r2SCAN meta-GGA run on LaCoSi (P4/nmm) finished: total spin moment per formula unit = 0.40 μB
HSE06 hybrid DFT run on matlockite-type strontium chloride fluoride (P4/nmm, #129) finished: total spin moment per formula unit = 0.00 μB
r2SCAN meta-GGA run on cubic Mg2AuGa (Fm-3m, #225) finished: total magnetic moment per formula unit = 0.00 μB
HSE06 hybrid DFT run on orthorhombic NbVIr2O8 (Immm, #71) finished: magnetic moment per formula unit = 0.00 μB
r2SCAN+U run on infinite-layer SrFeO2 finished: total magnetic moment = 0.00 μB per formula unit
r2SCAN meta-GGA run on tetragonal BaPdGa2Ge (I4mm, #107) finished: total magnetic moment = 0.00 μB/formula unit
r2SCAN+rVV10 run on tetragonal ScNiAg3Bi3 (I4/mmm, #139) finished: magnetic moment per formula unit = 0.00 μB
r2SCAN meta-GGA run on hexagonal K3B9C19N4 (P-6m2, #187) finished: magnetic moment = 0.00 μB/formula unit